First-principles data

The 193Ir Mössbauer effect in NiPtIrO6 (P-31c, No. 163) was studied in DFT-r2SCAN, where its Ir isomer shift relative to Ir metal equals 0.44 mm/s.
Ir2PdZn6 (P-31m, No. 162) was studied in DFT-r2SCAN, where its interband ε2 at 0.5 eV equals 74, its interband ε2 at 0.75 eV equals 39, its interband ε2 at 1 eV equals 37, its interband ε2 at 1.25 eV equals 32, its interband ε2 at 1.5 eV equals 17 and its interband ε2 at 2 eV equals 12.
Within an estimate of Ce³⁺'s light (r2SCAN+U ΔSCF and a learned potential's force constants), Na11La3H8O6 (Cmmm, No. 65) (site: La1) is found to have an estimated Ce³⁺ Stokes shift of 0.27 eV and an estimated spectral width of each of the two luminescence bands of trivalent cerium at 300 K of 253 meV.
P-type transport in Mg6Bi2AsN (Fm-3m, No. 225) was studied in r2SCAN with spin–orbit coupling (remark: The undoped crystal's own electrons and holes change the coefficient by 10 μV/K or more up to 10¹⁸ per cm³ at 600 K and up to 10¹⁹ at 900 K, and the second set's often at heavier doping and lower temperature too. Those values, of which some even have their sign reversed, hang on the gap, and on giving electrons and holes the same relaxation time. r2SCAN usually makes a gap too narrow. HSE06 gives these bands a gap of 0.39 eV), where its max. power factor/τ (T = 300 K) equals 11 ×10¹⁰ W/(m K² s), its max. power factor/τ (T = 600 K) equals 31 ×10¹⁰ W/(m K² s) and its max. power factor/τ (T = 900 K) equals 46 ×10¹⁰ W/(m K² s).
Within vdW-DF2, LiBa2CuO4 (P4/mmm) is found to have an E_f of -2.21 eV/atom.
Within DFT-r2SCAN, Pb2HgO2F2 (C2/m, No. 12) is found to have an electron effective mass m* (in-plane) of 0.75 m₀, an electron effective mass mn* (density of states) of 1.1 m₀, a NC (300 K) of 2.9e+19 per cm³, a gap to the next-higher conduction band of 0.89 eV, an effective mass (holes) of 1.8 m₀ and an intralayer hole effective mass of 2.4 m₀.
Within r2SCAN+rVV10, Mg4ZnTe5 (R3m) is found to have a mass density of 4.11 g/cm3, a ΔE vs. competing phases of 13 meV per atom and a cohesion energy of 3.06 eV/atom.
Ni3Se4 (Fd-3m) (+1.5% biaxial strain in the (001) plane) was studied in PBEsol+DMFT, where its max. long-lived d moment (PM state) equals 0.130 μ_B, its largest instantaneous d-shell magnetic moment equals 1.095 μ_B and its ratio of the quasiparticle effective mass to the band mass equals 1.306.